DFT results

With DFT-PBEsol, we obtain for tetragonal FeSrCa$_2$O$_6$ [I4/m] a conventional cell volume of 255.3 Å³ and a number of atoms in the cell of 20.
With MACE-MPA-0 (machine-learned potential), we obtain for rhombohedral SiZrCN [R3m] a cell volume (hexagonal axes, 12 atoms) of 131.7 Å³ and a volume per atom of 10.97 Å³.
With DFT (r2SCAN), we obtain for trigonal Al$_5$CuAgRh [P3m1] a cell volume (Z = 1) of 123.5 Å³.
With PET-OMAD-S (machine-learned potential), we obtain for orthorhombic SnGaPtBaGe [Aem2] a unit cell volume of 457.9 Å³ and a number of atoms in the cell of 20.
With DFT (LDA), we obtain for orthorhombic HfGeSi$_2$O$_8$ [Immm] a cell volume V (24 atoms) of 222.4 Å³.
With DFT (r2SCAN), we obtain for tetragonal Cu$_2$BaO$_2$ [I4$_1$/amd] a volume of the unit cell (20 atoms) of 329.4 Å³.
Calculations on CaAlSbO [P63mc] with DFT (r2SCAN) yield a unit cell volume (Z = 2) of 173.5 Å³.
With hybrid DFT (HSE06), we obtain for cubic InNi$_4$Ge$_3$ [Im$\bar{3}$m] a unit cell volume (Z = 2) of 210.7 Å³.
With LAK, we obtain for MgCd3Te4 [P-43m] a cell volume V of 294.5 Å³ and a number of formula units Z of 1.
With DFT-PBEsol, we obtain for orthorhombic BaCsI$_3$ [Pnma] a unit cell volume of 963.3 Å³ and a number of atoms in the cell of 20.
With DFT (LDA), we obtain for cubic AlCuRuZr [F$\bar{4}$3m] a conventional cell volume of 234.7 Å³ and a number of atoms in the cell of 16.
Calculations on PbPt2I6 [P-1] with r2SCAN+rVV10 yield a cell volume (9 atoms) of 330.2 Å³.
Calculations on tetragonal InTlSe$_2$ with PET-OMAD-S (machine-learned potential) yield a cell volume (16 atoms) of 434.2 Å³.
With r2SCAN+U, we obtain for monoclinic UNaBr$_5$ [C2/c] a volume of the conventional unit cell of 1025 Å³ and a number of atoms in the cell of 28.
Calculations on orthorhombic Ta$_3$HfC$_4$ [Cmmm] with DFT-PBEsol yield a cell volume V (Z = 2) of 179.4 Å³ and a volume per atom of 11.21 Å³.
With HSE12s, we obtain for AlNbO4 [I41md] a cell volume V (24 atoms) of 242.3 Å³.
Calculations on monoclinic Bi$_4$Pd$_4$Zr$_3$ [Pm] with DFT (r2SCAN) yield a volume of the unit cell (Z = 1) of 249.6 Å³.
Calculations on Pb2SnSTe2 [P3m1] with CHGNet 0.3.0 (machine-learned potential) yield a volume of the unit cell (6 atoms) of 190.0 Å³.
With PET-OMat-S (machine-learned potential), we obtain for PdAuSn6Bi2 [P2] a volume of the unit cell (Z = 1) of 268.0 Å³.
With DFT (r2SCAN), we obtain for cubic PdV$_3$ [Pm$\bar{3}$m] a unit cell volume of 55.23 Å³, a number of formula units Z of 1 and a volume per atom of 13.81 Å³.
Calculations on monoclinic WGe$_2$SiO$_8$ [C2] with PET-OMat-S (machine-learned potential) yield a unit cell volume (24 atoms) of 415.9 Å³ and a volume per atom of 17.33 Å³.
Calculations on cubic MoMnBa$_2$O$_6$ [Fm$\bar{3}$m] with PET-OMat-S (machine-learned potential) yield a conventional cell volume of 569.5 Å³ and a number of atoms in the cell of 40.
With DFT-PBE, we obtain for trigonal Cr$_2$CN [P$\bar{3}$m1] a unit cell volume of 77.95 Å³, a number of formula units Z of 2 and a volume per atom of 9.744 Å³.
Calculations on orthorhombic PdY$_3$ [Pnma] with MACE-MPA-0 (machine-learned potential) yield a unit cell volume (16 atoms) of 448.9 Å³.